DFT results

## Ag2SnV3S6 (P-62m)
DFT (r2SCAN) results
resistivity × MFP, worst axis: 33.6 ×10⁻¹⁶ Ω m²

## hafnium niobium indium carbide (Hf4Nb2In3C3) (C2/c, #15)
DFT (r2SCAN) results
In 5p orbital occupancy per atom: 2.2
normalized first moment of the occupied In 5p projected density of states about EF: -2.91 eV
C 2p orbital occupancy per atom: 3.2
normalized first moment of the occupied C 2p projected density of states about EF: -4.10 eV

## zirconium cobalt boride (ZrCo4B4) (P4_2/n, #86)
DFT (r2SCAN) results
largest local moment: 0.70 μ_B
magnetic polarization J: 0.00 T
abs(P(EF)): 0.00 %
energy of the lowest non-ferromagnetic order relative to the ferromagnetic state: -26 meV per magnetic atom

## HfAuIn2 intermetallic (P4/mmm, #123)
DFT (r2SCAN) results
ωp: 5.03 eV
r.m.s. Fermi speed: 7.21 ×10⁵ m/s
product of resistivity and mean free path: 15.3 ×10⁻¹⁶ Ω m²
minimum plasma energy ħω_p: 4.91 eV
maximum plasma frequency: 5.25 eV
resistivity scaling figure of merit ρλ for the best axis: 13.2 ×10⁻¹⁶ Ω m²

## YSc3 intermetallic (P-6m2, #187)
DFT (r2SCAN) results
bare Drude plasma energy: 2.72 eV
lowest of the three principal unscreened plasma energies: 2.67 eV
solar absorptance αs (opaque): 45 %
luminous transmittance of a 10 nm thick film: 24 %
width of the hyperbolic frequency range: 0.00 eV

## ZrTiMn4 (R3m)
DFT (r2SCAN) results
net magnetization: 0.7 μB per atom

## manganese boride (Mn3B4) (Immm, #71)
DFT (r2SCAN) results
logarithmic derivative of the magnetic moment with respect to volume: 1.10
bulk modulus −V(∂P/∂V): 238 GPa

## SnZn3Se3Te (P3m1, #156)
hybrid DFT (HSE06) results
remark: doubtful: it includes the strain energy of another functional's geometry
formation enthalpy: -0.6 eV per atom